First-principles data

Q: What does PBE+D3(BJ) give for AsF5 [I4/m] (remark: doubtful)?
A: The conventional cell volume (12 atoms) is 171.6 Å³.

Task: estimate the MACE-MPA-0 (machine-learned potential) result for LaYTa2O8 [C2].
Answer: unit cell volume 320.3 Å³ and number of formula units Z 2

Task: estimate the DFT-r2SCAN result for CuNbNi2 [P4/mmm, #123].
Answer: unit cell volume (Z = 1) 50.69 Å³ and volume per atom 12.67 Å³

Q: What does DFT-r2SCAN give for NbSn [Pnma, #62]?
A: The unit cell volume (Z = 4) is 173.4 Å³.

Task: estimate the DFT-r2SCAN result for Cs3O4RbRh [Cm, #8].
Answer: unit cell volume 428.1 Å³ and number of formula units Z 2

Task: estimate the DFT-r2SCAN result for AcGeO5Y [C2/c, #15].
Answer: conventional cell volume 489.9 Å³ and number of atoms in the cell 32

Q: What does DFT-r2SCAN give for Pb2PdTl [Cmce, #64]?
A: The volume of the conventional unit cell is 820.2 Å³ and the number of atoms in the cell is 32.

Q: What does PBE+D3(BJ) give for In2SSe [P-6m2, #187]?
A: The unit-cell volume is 221.6 Å³, the number of formula units Z is 2 and the volume per atom is 27.70 Å³.

Q: What does DFT-r2SCAN give for CuMgY2 [P4/mmm, #123]?
A: The cell volume is 97.76 Å³ and the number of atoms in the cell is 4.

Q: What does vdW-DF3-opt2 give for AlCu5Zn2 [I4/mmm, #139]?
A: The conventional cell volume (Z = 2) is 196.7 Å³ and the volume per atom is 12.29 Å³.

Task: estimate the r²SCAN+rVV10 result for AlLu2Tc [Fm-3m, #225].
Answer: unit-cell volume (16 atoms) 317.1 Å³

Q: What does r²SCAN+D4 give for I2LaLiO [P4/nmm, #129]?
A: The conventional cell volume is 280.9 Å³, the number of formula units Z is 2 and the volume per atom is 28.09 Å³.

Task: estimate the DFT-r2SCAN result for Sr2Au3ZnGa4 [P-4m2].
Answer: cell volume 210.5 Å³ and number of formula units Z 1

Q: What does r²SCAN+rVV10 give for Au2CuTaTe4 [Pma2, #28]?
A: The cell volume is 453.9 Å³ and the number of formula units Z is 2.

Q: What does MACE-MPA-0 (machine-learned potential) give for Co3CuPt4 [P4/mmm, #123]?
A: The cell volume (Z = 1) is 108.8 Å³.

Q: What does DFT-PBEsol give for N2O3Rb2S2Se [Pm, #6]?
A: The unit-cell volume is 227.4 Å³ and the number of atoms in the cell is 10.